Simulation summary

SrC8 (P6/mmm, hexagonal); r²SCAN; fraction of daylight transmitted by a 10-nm-thick film 80 %; hyperbolic bandwidth 1.07 eV; average interband dielectric loss factor ε″ over the 800–2500 nm band 7.7
GaAlN2 (P3m1, trigonal), (11-20) surface, top layer GaAlN2, then GaAlN2; r²SCAN; depth of empty surface states below the conduction band minimum 0.39 eV; mean in-plane tensile surface stress -0.8 N/m
ZnSiN2 (I-42d); r²SCAN; C11 330 GPa; C12 148 GPa; C13 171 GPa; C33 313 GPa; C44 183 GPa; C66 164 GPa
CsAgWS4 (P21/m, monoclinic); r2SCAN+rVV10; hull distance 57 meV atom⁻¹; cohesive energy (E_coh) 4.30 eV/atom; density 4.67 g/cc; formation energy with SOC -0.769 eV/atom
CsRbAu2H6 (I-4m2, tetragonal); HSE06; theoretical band gap 3.5 eV
P63/m Si3N4(0001) on P-3m1 SnSe2(0001); r2SCAN+rVV10 with HSE06 band edges; valence-band edge of Si3N4 above that of SnSe2 -0.34 eV; conduction-band edge of Si3N4 above that of SnSe2 4.18 eV
CuInGa (Pmmm, orthorhombic); r²SCAN; Vzz(Cu) -0.91 ×10²¹ V/m²; Cu-site field-gradient asymmetry parameter 0.85; magnitude of e²qQ/h at the Cu site 4.84 MHz; position of the highest-frequency peak in the copper NQR spectrum 2.69 MHz; Vzz(In) -3.20 ×10²¹ V/m²; In-site field-gradient asymmetry parameter 0.42
barium cobalt vanadate (I41/acd, tetragonal), at 600 K; r2SCAN+U; lattice thermal conductivity 1.7 W/m·K; phonon thermal conductivity of the isotopically pure crystal 1.7 W/m·K; lattice thermal conductivity at a grain size of 100 nm 1.5 W/m·K; lattice thermal diffusivity 0.56 mm²/s; isochoric heat capacity Cv 3.03 MJ/(m³ K); Cv-weighted anharmonic phonon linewidth as % of frequency 4.8